CoCr2Se4 (space group Fd-3m, #227) / r2SCAN shifted to the HSE06 gap / RI (long-wavelength limit) 3.19 / high-frequency dielectric constant ε∞ 10.2 / refractive index at 589 nm 3.04 / direct optical absorption onset E_onset at 1 μm⁻¹ 1.80 eV / calculated optical absorption onset relative to Eg 0.72 eV / direct optical absorption onset E_onset at 10 μm⁻¹ 1.84 eV
FeTe2O5 (space group Pna21, #33) / r2SCAN+U shifted to the HSE06 gap / RI (long-wavelength limit) 2.14 / high-frequency dielectric constant ε∞ 4.59 / refractive index at 589 nm 2.25 / zero-frequency electronic birefringence Δn(0) 0.030 / optical anisotropy Δn (589 nm) 0.029 / direct optical absorption onset E_onset at 1 μm⁻¹ 2.42 eV
C17H17NO5 (space group P-1, #2) / r2SCAN+rVV10 shifted to the HSE06 gap / RI (long-wavelength limit) 1.73 / high-frequency dielectric constant ε∞ 3.00 / refractive index at 589 nm 1.78 / zero-frequency electronic birefringence Δn(0) 0.245 / optical anisotropy Δn (589 nm) 0.284 / Abbe number Vd 21
FrFe(SeO4)2 (space group R-3, #148) / r2SCAN+U shifted to the HSE06 gap / RI (long-wavelength limit) 1.75 / high-frequency dielectric constant ε∞ 3.07 / refractive index at 589 nm 1.79 / zero-frequency electronic birefringence Δn(0) 0.011 / optical anisotropy Δn (589 nm) 0.013 / Abbe number Vd 27
C18H22N4O8 (space group P-1, #2) / r2SCAN+rVV10 shifted to the HSE06 gap / RI (long-wavelength limit) 1.83 / high-frequency dielectric constant ε∞ 3.36 / refractive index at 589 nm 1.92 / zero-frequency electronic birefringence Δn(0) 0.567 / optical anisotropy Δn (589 nm) 0.699 / Abbe number Vd 10
MnInMoF6 (space group P-31c, #163) / r2SCAN+U shifted to the HSE06 gap / RI (long-wavelength limit) 1.65 / high-frequency dielectric constant ε∞ 2.73 / refractive index at 589 nm 1.69 / zero-frequency electronic birefringence Δn(0) 0.022 / optical anisotropy Δn (589 nm) 0.026 / Abbe number Vd 22
MnWO3 (space group R-3, #148) / r2SCAN+U shifted to the HSE06 gap / RI (long-wavelength limit) 2.52 / high-frequency dielectric constant ε∞ 6.36 / refractive index at 589 nm 2.06 / zero-frequency electronic birefringence Δn(0) 0.294 / optical anisotropy Δn (589 nm) 0.371 / direct optical absorption onset E_onset at 1 μm⁻¹ 0.98 eV
SrV2TeO8 (space group C2/m) / r2SCAN shifted to the HSE06 gap / RI (long-wavelength limit) 2.18 / high-frequency dielectric constant ε∞ 4.76 / refractive index at 589 nm 2.34 / zero-frequency electronic birefringence Δn(0) 0.077 / optical anisotropy Δn (589 nm) 0.148 / Abbe number Vd 7.4